- InAsTe3 (P21/m): HSE06 + SOC electron effective mass along the lightest direction 0.12 m_0, conduction-band effective mass along the heaviest axis 0.67 m_0, density-of-states mass of conduction electrons 0.25 m_0, 300 K effective density of conduction-band states NC 3.1e+18 cm⁻³